DFT results

crystal; space group; functional; result
Rb₃NaU₂Se₆; C2/m, no. 12; r2SCAN+rVV10; "energy above hull 0.0 meV/atom; cohesive energy 4.24 eV/atom; states at Fermi level 0.18 per eV per atom; unenhanced Sommerfeld coefficient 5.0 mJ/(mol K²); density 5.48 g/cm³; formation energy with spin-orbit coupling -1.586 eV/atom"
Sr₃Rh₃Zn; Cmcm, no. 63; r²SCAN; "energy above hull 0.0 meV/atom; cohesive energy 3.66 eV/atom; states at Fermi level 0.44 per eV per atom; unenhanced Sommerfeld coefficient 7.35 mJ/(mol K²); density 6.40 g/cm³"
Ag2InSnCl8; P2/m; r2SCAN+rVV10; "energy above hull 68 meV/atom; cohesive energy 2.97 eV/atom; states at Fermi level 0.27 per eV per atom; unenhanced Sommerfeld coefficient 7.7 mJ/(mol K²); density 4.05 g/cm³; formation energy with spin-orbit coupling -1.049 eV/atom"
Y₆N₃SeS₂; C2/m, no. 12; r²SCAN; "energy above hull 31 meV/atom; cohesive energy 6.00 eV/atom; states at Fermi level 0.33 per eV per atom; unenhanced Sommerfeld coefficient 9.2 mJ/(mol K²); density 5.49 g/cm³"